Calculated properties

| Crystal | Space group | Method | Result |
|---|---|---|---|
| cubic In4PAs3 | P-43m | GFN1-xTB (tight binding) | unit cell volume (8 atoms) 221.4 Å³ |
| tetragonal CaC2 (calcium carbide) | I4/mmm | revPBE | volume of the conventional unit cell 100.2 Å³; number of atoms in the cell 6 |
| rhombohedral Al3In2AsP4 | R3m | LDA | cell volume (hexagonal axes) 670.4 Å³; number of atoms in the cell 30; volume per atom 22.35 Å³ |
| orthorhombic ZnPb3SSe3 | Amm2 | LDA | unit cell volume 418.4 Å³; number of atoms in the cell 16; volume per atom 26.15 Å³ |